DFT results

* Pm-3m ScPt(110) on Pnma SrSnO3(001): r2SCAN+rVV10 (remark: this method failed a lab check: work of separation) work of separation 2.83 J/m²
* Y2Ti4O11 [No. 15]: DFT-HSE06 calculated least direct gap 4.88 eV, calculated band gap with spin-orbit coupling 4.88 eV
* SrBiO2F [No. 11], at 300 K: DFT-r2SCAN frequency below which heat is carried (50%) 39 cm-1, frequency below which heat is carried (90%) 206 cm-1
* Co2Ni4Cu [R-3m]: r2SCAN+SOC spin magnetisation 1.02 T